Simulation summary

| formula | symmetry | theory | result |
|---|---|---|---|
| Zn2Ga2S5 | C2 | r2SCAN | volume of the conventional unit cell 374.4 Å³; number of formula units Z 2 |
| Sc$_{8}$C$_{2}$BiPb$_{3}$ | Amm2, #38 | HSE06 | volume of the conventional unit cell 603.9 Å³; number of atoms in the cell 28 |
| LiCr3Fe3P4 | P-6m2 | PBE | volume of the conventional unit cell (11 atoms) 130.2 Å³ |
| In$_{3}$AlGa$_{3}$SbAs$_{6}$ | Cm, #8 | PBEsol | volume of the conventional unit cell 719.8 Å³; number of atoms in the cell 28 |